Zn₂Cu₃Fe₃ (#123)
functional: r2SCAN, harmonic, at constant volume
lattice specific heat at 298 K in the harmonic approximation (r2SCAN): 187.2 J/(mol K)